Calculated properties

r2SCAN+rVV10 run on amorphous Si90Mg10 oxide (remark: a learned potential made the glass) finished: mass density (ρ) = 2.353 g/cm3, tensile modulus = 75.690 GPa, mean coordination of the cations = 4.024, average distance between bonded atoms = 1.661 Å, energy of formation ΔEf = -2.964 eV per atom
DFT (r2SCAN) run on Rb₂Ce(BO₃)₂ (R3̄m) finished: r2SCAN gap without SOC = 1.57 eV
HSE06+SOC run on Si0.75Ge0.25/Si0.9375Ge0.0625 on Si0.75Ge0.25(110) finished: conduction-band edge of Si₀.₉₃₇₅Ge₀.₀₆₂₅ above that of Si₀.₇₅Ge₀.₂₅ = -0.100 eV, valence-band edge of Si₀.₇₅Ge₀.₂₅ above that of Si₀.₉₃₇₅Ge₀.₀₆₂₅ = 0.120 eV, computed band gap of Si₀.₇₅Ge₀.₂₅ = 1.035 eV, computed band gap of Si₀.₉₃₇₅Ge₀.₀₆₂₅ = 1.055 eV
r2SCAN+rVV10 shifted to the HSE06 gap run on C₁₄H₁₀Cl₂Cu₂N₄ (P2₁/c) finished: computed onset–gap separation (E_onset − E_gap) = 0.04 eV, direct absorption onset at α = 10 μm⁻¹ = 1.80 eV, absorption coefficient at 589 nm from direct transitions = 27 per μm, maximum theoretical PV efficiency for a 0.5-micrometer-thick absorber (direct absorption only) = 27.4 %
DFT (r2SCAN) run on L10 AgAu (P4/mmm) finished: bulk modulus B = 128 GPa
DFT (r2SCAN) run on Si (P21/m) finished: electron effective mass = 0.34 m_0 [experiment: Si (phase not stated): electron mass 0.19 m_e (light electrons (smaller of two masses))]
r2SCAN+rVV10 run on HfTe₅ (Cm) finished: C11 = 55.4 GPa, C12 = 17.2 GPa, C13 = 3.9 GPa, C22 = 88.3 GPa, C23 = 9.1 GPa, C33 = 29.9 GPa
hybrid DFT (HSE06) run on ZrCoSi₃ (Cmmm) finished: enthalpy of formation = -0.61 eV per atom
hybrid DFT (HSE06) run on Ge₄P₅N₃ (R3) finished: mean density of states in a window of roughly ±0.4 eV centred on EF = 0.112 states/eV per atom
DFT (r2SCAN) run on CdCuTiSe₄ (I4̄) finished: volume per atom = 26.1 Å³/atom
PET-OMAD-S (machine-learned potential) run on Pb7SSe5Te (R3m) finished: bulk modulus B = 48 GPa
hybrid DFT (HSE06) run on Tl₈HgS₄ (R3̄m) finished: computed electronic band gap Eg with SOC included = 0.00 eV